{"compound": "BaBi2B4O10", "space_group": "P21/c", "system": "K on Ba's site", "method": "r²SCAN with HSE06 band edges", "remark": "further charges may be stable", "no. of unpaired e⁻ (charge 0)": 1, "no. of unpaired e⁻ (charge -1)": 0.00}
{"compound": "XA-type Fe2NiAl", "method": "r²SCAN", "remark": "metallic, and in good metals electrons carry most of the heat", "bulk modulus divided by modulus of rigidity": 1.82, "vl [km/s]": 6.67, "transverse sound velocity [km/s]": 3.76, "Debye velocity [km/s]": 4.18, "Debye temperature θD [K]": 550, "theoretical minimum κL [W/m·K]": 1.5}
{"compound": "Sr3DyRhO6", "space_group": "R-3c", "system": "at 600 K", "method": "r²SCAN", "Λ_median of heat-carrying phonons [nm]": 13, "median heat-carrier speed [km/s]": 2.9, "median phonon scattering time for heat-carrying modes [ps]": 3.7}
{"compound": "HfTi4Bi4", "space_group": "I4/m, no. 87", "method": "r²SCAN", "compression modulus [GPa]": 54}
{"compound": "SrMgZn2F8", "space_group": "Cmmm, no. 65", "system": "+2.4% equibiaxial strain in (001), other strain components zero", "method": "GGA-PBEsol", "lowest Γ-point phonon frequency excluding acoustic modes (imaginary reported as negative) [1/cm]": 61.52, "mean electronic dielectric constant ε∞": 2.308, "static refractive index n(0) averaged over directions": 1.519}
{"compound": "BaLaCoTaO6", "space_group": "Cm, no. 8", "method": "HSE", "max abs(m) in Co atomic spheres [Bohr magnetons]": 2.64}
{"compound": "body-centered cubic Na(110) on monoclinic Cu6Sn5(100), lattice match 2", "method": "r²SCAN+rVV10", "work per unit area to separate the interface into two free surfaces [J m⁻²]": 1.16, "minimum atom–atom distance between film and substrate [angstrom]": 2.84, "junction contact potential [eV]": -1.69}
{"compound": "trirutile zinc tantalate", "system": "mobile electrons", "method": "r²SCAN + spin-orbit coupling", "absolute Seebeck coefficient S(T = 600 K) at doping level N = 1e+18 cm⁻³ [μV/K]": -758, "absolute Seebeck coefficient S(T = 600 K) at doping level N = 1e+19 cm⁻³ [μV/K]": -560, "absolute Seebeck coefficient S(T = 600 K) at doping level N = 1e+20 cm⁻³ [μV/K]": -361, "absolute Seebeck coefficient S(T = 600 K) at doping level N = 1e+21 cm⁻³ [μV/K]": -165}